Simulation summary

r2SCAN gives trigonal Y3P2Te (P-3m1) a Vzz at the P nucleus of 0.42 ×10²¹ V/m², an EFG asymmetry parameter η at the P site of 0.00, a Vzz at the Te nucleus of 5.60 ×10²¹ V/m² and an EFG asymmetry parameter η at the Te site of 0.00.
r2SCAN gives Sr2Pd3AuSn4 (P-4m2) a Vzz at the Sr nucleus of 1.21 ×10²¹ V/m², an EFG asymmetry parameter η at the Sr site of 0.29, a Sr quadrupolar coupling magnitude of 8.89 MHz and a maximum strontium nuclear quadrupole resonance (NQR) frequency of 1.47 MHz.
r²SCAN+U predicts that monoclinic FeBrO2 (P2/c) has a Vzz at the Fe nucleus of 6.36 ×10²¹ V/m², an EFG asymmetry parameter η at the Fe site of 0.01, a Vzz at the Br nucleus of 135 ×10²¹ V/m², an EFG asymmetry parameter η at the Br site of 0.07, a Br quadrupolar coupling magnitude of 1005 MHz and a maximum bromine nuclear quadrupole resonance (NQR) frequency of 503 MHz.
r2SCAN gives NbV4Ir5 (P4/mmm) a Vzz at the Nb nucleus of -2.91 ×10²¹ V/m², an EFG asymmetry parameter η at the Nb site of 0.04, a Nb quadrupolar coupling magnitude of 22.5 MHz and a maximum niobium nuclear quadrupole resonance (NQR) frequency of 3.75 MHz.
r2SCAN gives tetragonal InMoNb14 (P4/mmm) a Vzz at the Mo nucleus of 0.95 ×10²¹ V/m², an EFG asymmetry parameter η at the Mo site of 0.00, a Mo quadrupolar coupling magnitude of 0.505 MHz, a maximum molybdenum nuclear quadrupole resonance (NQR) frequency of 0.152 MHz, a Vzz at the In nucleus of -0.12 ×10²¹ V/m² and an EFG asymmetry parameter η at the In site of 0.00.
r2SCAN predicts that triclinic Sr2BaSi3O9 (P-1) has a Vzz at the Ba nucleus of 18.7 ×10²¹ V/m², an EFG asymmetry parameter η at the Ba site of 0.57, a Ba quadrupolar coupling magnitude of 107 MHz and a maximum barium nuclear quadrupole resonance (NQR) frequency of 56.1 MHz.
r2SCAN gives Ni2Pt9In (P4/mmm) a Vzz at the Ni nucleus of 1.75 ×10²¹ V/m², an EFG asymmetry parameter η at the Ni site of 0.00, a Ni quadrupolar coupling magnitude of 6.87 MHz, a maximum nickel nuclear quadrupole resonance (NQR) frequency of 3.44 MHz, a Vzz at the In nucleus of 1.33 ×10²¹ V/m² and an EFG asymmetry parameter η at the In site of 0.00.
r2SCAN gives tetragonal AlGaCo2 (P4/mmm) a Vzz at the Co nucleus of 2.05 ×10²¹ V/m², an EFG asymmetry parameter η at the Co site of 0.17, a Co quadrupolar coupling magnitude of 20.8 MHz, a maximum cobalt nuclear quadrupole resonance (NQR) frequency of 4.45 MHz, a Vzz at the Ga nucleus of 0.65 ×10²¹ V/m² and an EFG asymmetry parameter η at the Ga site of 0.00.
r2SCAN gives Sc2PdCuGa4 (Amm2) a Vzz at the Pd nucleus of 4.36 ×10²¹ V/m², an EFG asymmetry parameter η at the Pd site of 0.51, a Pd quadrupolar coupling magnitude of 69.5 MHz, a maximum palladium nuclear quadrupole resonance (NQR) frequency of 19.9 MHz, a Vzz at the Cu nucleus of 1.89 ×10²¹ V/m² and an EFG asymmetry parameter η at the Cu site of 0.08.
r2SCAN gives orthorhombic Au2CoLa5N (Cmc21) a Vzz at the Co nucleus of 4.96 ×10²¹ V/m², an EFG asymmetry parameter η at the Co site of 0.22, a Co quadrupolar coupling magnitude of 50.3 MHz, a maximum cobalt nuclear quadrupole resonance (NQR) frequency of 10.7 MHz, a Vzz at the N nucleus of 0.96 ×10²¹ V/m² and an EFG asymmetry parameter η at the N site of 0.57.
r2SCAN gives ScZn12 (I4/mmm) a Vzz at the Sc nucleus of 0.33 ×10²¹ V/m², an EFG asymmetry parameter η at the Sc site of 0.00, a Sc quadrupolar coupling magnitude of 1.78 MHz and a maximum scandium nuclear quadrupole resonance (NQR) frequency of 0.381 MHz.
r2SCAN gives hexagonal AlZnV4N2 (P-6m2) a Vzz at the Zn nucleus of -7.62 ×10²¹ V/m², an EFG asymmetry parameter η at the Zn site of 0.05, a Zn quadrupolar coupling magnitude of 22.5 MHz, a maximum zinc nuclear quadrupole resonance (NQR) frequency of 6.74 MHz, a Vzz at the Al nucleus of -3.66 ×10²¹ V/m² and an EFG asymmetry parameter η at the Al site of 0.07.